Calculated properties

NbW9 (R-3m); r2SCAN; conventional cell volume (hexagonal axes, Z = 3) 482.4 Å³
La2Cu5Ga3 (P4mm); r2SCAN; unit cell volume (Z = 1) 180.5 Å³